Simulation summary

| Formula | Space group | Method | Result |
|---|---|---|---|
| La-Fe-Bi compound La₃FeBi | Amm2, #38 | r2SCAN+rVV10 | E_f -0.43 eV per atom |
| Rb3ICl2 | P-3m1 | r2SCAN+rVV10 | Rb 4p orbital occupancy per atom 6.0; occupied Rb 4p band center relative to the valence band maximum -9.51 eV; I 5p orbital occupancy per atom 5.7; occupied I 5p band center relative to the valence band maximum -0.54 eV; Cl 3p orbital occupancy per atom 5.8; occupied Cl 3p band center relative to the valence band maximum -1.63 eV |